La3ScGe3 (Cc); r2SCAN; unit cell volume (Z = 20): 3724 Å³; volume per atom: 26.60 Å³
CuRbSe₃Zr (Cmcm, no. 63); optB88-vdW; unit cell volume (24 atoms): 608.4 Å³
Gd7RuI12 (R-3); r2SCAN+rVV10; unit cell volume (hexagonal axes, 60 atoms): 2213 Å³
AgAuHfMg (F4̄3m, no. 216); r2SCAN; unit cell volume: 294.2 Å³; number of formula units Z: 4
inverse perovskite Ba₃OPb; r2SCAN+rVV10; unit cell volume (5 atoms): 162.2 Å³
CuIn₃Pd₂ (P4/mmm, no. 123); PET-MAD-S 1.6 (machine-learned potential); unit cell volume: 103.4 Å³; number of atoms in the cell: 6
HfMnNb₂O₈ (P2, no. 3); PBE+U; unit cell volume: 147.5 Å³; number of formula units Z: 1
HgNa₃Rb (P2₁/m, no. 11); r2SCAN+rVV10; unit cell volume (10 atoms): 395.4 Å³
CaCdOS (P63mc); MACE-MPA-0+D3(BJ) (machine-learned potential); unit cell volume (8 atoms): 155.2 Å³; volume per atom: 19.40 Å³
CdSr₃ (Fm3̄m, no. 225); PW91; unit cell volume (16 atoms): 625.1 Å³
ZrC (P63/mmc); PBEsol; unit cell volume (4 atoms): 60.29 Å³; volume per atom: 15.07 Å³
Cl₆GaW (F4̄3m, no. 216); PBEsol+SOC; unit cell volume (32 atoms): 854.4 Å³
pyrochlore La2Hf2O7 (Fd-3m); r2SCANh; unit cell volume (88 atoms): 1245 Å³
4H-SZn; AM05; unit cell volume (Z = 4): 153.2 Å³; volume per atom: 19.16 Å³
Co₉LaMg₂ (R3̄m, no. 166); r2SCAN; unit cell volume (hexagonal axes, Z = 3): 499.0 Å³
Ge₅La (Immm, no. 71); PET-OMat-S (machine-learned potential); unit cell volume (Z = 2): 258.6 Å³